Computed values

At the GGA-PBEsol level, tetragonal AGS shows a volume of the conventional unit cell of 335.3 Å³ and a number of atoms in the cell of 16.
According to PBE+D3(BJ), WMoS3Se (P3m1) has a volume of the conventional unit cell of 107.5 Å³ and a number of formula units Z of 1.
According to r2SCAN meta-GGA, MgCdS2 (I41/amd) has a volume of the conventional unit cell of 305.0 Å³ and a number of atoms in the cell of 16.
According to r²SCAN+SOC, PtRh2Zn (#65) has a volume of the conventional unit cell of 112.3 Å³ and a number of formula units Z of 2.
At the HSE06 hybrid DFT level, CsRbPtH2 (#160) shows a volume of the conventional unit cell (hexagonal axes) of 464.0 Å³ and a number of formula units Z of 3.
According to r²SCAN+rVV10, LiSbTeO6 (#149) has a volume of the conventional unit cell (Z = 1) of 107.3 Å³.
At the GGA-PBEsol level, NbMoIr2Si2 (#26) shows a volume of the conventional unit cell of 171.9 Å³ and a number of atoms in the cell of 12.
According to DFT-LDA, Zr2S (P63/mmc) has a volume of the conventional unit cell of 115.4 Å³, a number of atoms in the cell of 6 and a volume per atom of 19.24 Å³.
At the r2SCAN meta-GGA level, LiPt2Al (#123) shows a volume of the conventional unit cell of 53.68 Å³, a number of atoms in the cell of 4 and a volume per atom of 13.42 Å³.
At the r²SCAN+rVV10 level, RbAuBr6 (#2) shows a volume of the conventional unit cell (8 atoms) of 263.0 Å³ and a volume per atom of 32.87 Å³.
At the HSE06 hybrid DFT level, Ta4Nb5 (#164) shows a volume of the conventional unit cell (Z = 1) of 161.4 Å³.
At the GGA-PBEsol level, Pd2TeSe3 (P21) shows a volume of the conventional unit cell of 245.0 Å³ and a number of formula units Z of 2.
At the r2SCAN meta-GGA level, Ge7C (P3m1) shows a volume of the conventional unit cell of 160.9 Å³, a number of formula units Z of 1 and a volume per atom of 20.11 Å³.
According to r2SCAN meta-GGA, Ba2Pd6AgGe (#12) has a volume of the conventional unit cell (Z = 2) of 444.4 Å³.
At the EAM (force field) level, FeCo3Pt4Ni6 (#6) shows a volume of the conventional unit cell (14 atoms) of 168.3 Å³.
At the LAK level, barium divanadate (Ba2V2O7) (#15) shows a volume of the conventional unit cell (Z = 4) of 724.2 Å³ and a volume per atom of 16.46 Å³.
At the r2SCAN meta-GGA level, Nb7Zn6 (R-3m) shows a volume of the conventional unit cell (hexagonal axes, Z = 3) of 622.0 Å³ and a volume per atom of 15.95 Å³.
According to HSE06 hybrid DFT, LaCu2Ga (#166) has a volume of the conventional unit cell (hexagonal axes, Z = 3) of 238.1 Å³.
According to SevenNet-l3i5 (machine-learned potential), KLaHf2O6 (#123) has a volume of the conventional unit cell of 140.3 Å³ and a number of formula units Z of 1.
At the r2SCAN meta-GGA level, LiAl7O2N6 (#26) shows a volume of the conventional unit cell of 329.9 Å³ and a number of formula units Z of 2.
At the optB86b-vdW level, trifluorophosphine (PF3) (#198) shows a volume of the conventional unit cell of 291.5 Å³ and a number of atoms in the cell of 16.
According to r2SCAN meta-GGA, NaCu2O2 (#62) has a volume of the conventional unit cell of 236.6 Å³ and a number of formula units Z of 4.
According to r2SCAN meta-GGA, SrPbGe2O6 (#225) has a volume of the conventional unit cell (Z = 4) of 448.7 Å³.
At the r2SCAN meta-GGA level, BeCdHgSe3 (#8) shows a volume of the conventional unit cell (12 atoms) of 295.1 Å³.
At the mBEEF level, Cs2PdTe2 (#71) shows a volume of the conventional unit cell of 400.4 Å³, a number of atoms in the cell of 10 and a volume per atom of 40.04 Å³.
At the SevenNet-l3i5 (machine-learned potential) level, ScPb2NbO6 (#25) shows a volume of the conventional unit cell (10 atoms) of 144.0 Å³ and a volume per atom of 14.40 Å³.
According to r²SCAN+rVV10, HfSn2S4 (#62) has a volume of the conventional unit cell (28 atoms) of 662.8 Å³.
At the GGA-PBEsol level, Hf6ZnAl5 (#65) shows a volume of the conventional unit cell (24 atoms) of 434.8 Å³.
At the PET-OMAD-S (machine-learned potential) level, zinc blende aluminium nitride shows a volume of the conventional unit cell (Z = 4) of 83.99 Å³.
According to r2SCAN meta-GGA, Lu2Ni9Zn8 (R-3m) has a volume of the conventional unit cell (hexagonal axes) of 757.5 Å³ and a number of formula units Z of 3.
At the PET-OMAD-S (machine-learned potential) level, Pb3ZnS2Se2 (#139) shows a volume of the conventional unit cell of 399.1 Å³ and a number of atoms in the cell of 16.
At the GGA-PBEsol level, scandium orthoaluminate (ScAlO3) (#12) shows a volume of the conventional unit cell (Z = 4) of 224.3 Å³.